First-principles data

Task: estimate the r²SCAN+U result for ZnNi2F6 (P4_2/mnm) (at a temperature of 300 K).
Answer: lattice thermal conductivity along the a axis within a single 100 nm grain 7.1 W/mK, κL ∥ b (within one 100 nm grain) 7.1 W/mK and grain-interior phonon thermal conductivity parallel to c at 100 nm grain size 9.4 W/mK

Q: What does r²SCAN give for Sr3MgPtO6 (R-3c) (at a temperature of 300 K)?
A: The lattice thermal conductivity along the a axis within a single 100 nm grain is 3.4 W/mK, the κL ∥ b (within one 100 nm grain) is 3.4 W/mK and the grain-interior phonon thermal conductivity parallel to c at 100 nm grain size is 5.0 W/mK.

Q: What does r²SCAN give for Cu2BeSiS4 (I-42m) (at a temperature of 600 K)?
A: The lattice thermal conductivity along the a axis within a single 100 nm grain is 3.2 W/mK, the κL ∥ b (within one 100 nm grain) is 3.2 W/mK and the grain-interior phonon thermal conductivity parallel to c at 100 nm grain size is 2.0 W/mK.

Q: What does r²SCAN+rVV10 give for KHo2CuSe4 (Cmcm) (at 300 K)?
A: The lattice thermal conductivity along the a axis within a single 100 nm grain is 2.5 W/mK, the κL ∥ b (within one 100 nm grain) is 1.0 W/mK and the grain-interior phonon thermal conductivity parallel to c at 100 nm grain size is 1.2 W/mK.

Q: What does r²SCAN+U give for W(PO4)F (C2/c) (at a temperature of 600 K)?
A: The lattice thermal conductivity along the a axis within a single 100 nm grain is 1.8 W/mK, the κL ∥ b (within one 100 nm grain) is 1.4 W/mK and the grain-interior phonon thermal conductivity parallel to c at 100 nm grain size is 1.9 W/mK.

Task: estimate the r²SCAN+rVV10 result for CaGa2Te4 (Cccm) (at a temperature of 600 K).
Answer: lattice thermal conductivity along the a axis within a single 100 nm grain 0.94 W/mK, κL ∥ b (within one 100 nm grain) 0.49 W/mK and grain-interior phonon thermal conductivity parallel to c at 100 nm grain size 0.48 W/mK